crystal & symmetry & method & result \\
\hline
AlRhCo2 & P4/mmm & PBEsol & volume of the conventional unit cell (4 atoms) 48.22 Å³ \\
GaB5N5As & P3m1 & r2SCAN+rVV10 & volume of the conventional unit cell 113.6 Å³; number of atoms in the cell 12 \\
Al3Cu2RhZr3 & P-62m & LDA & volume of the conventional unit cell (Z = 1) 144.2 Å³ \\
rubidium thiocyanate & Ima2 & r2SCAN+rVV10 & volume of the conventional unit cell (16 atoms) 373.0 Å³; volume per atom 23.31 Å³ \\